{"formula": "lanarkite-type Pb2MoO5", "xc": "the Bethe-Salpeter equation for an X-ray absorption spectrum (on r2SCAN's bands)", "remark": "at one of O's 4 sites", "cross-section at the first peak of the O K edge by the Bethe-Salpeter equation [Mb]": 2.89}
{"formula": "(NO)(BF4)", "sg": "No. 62", "xc": "the Bethe-Salpeter equation for an X-ray absorption spectrum (on r2SCAN's bands)", "cross-section at the first peak of the O K edge by the Bethe-Salpeter equation [Mb]": 9.86}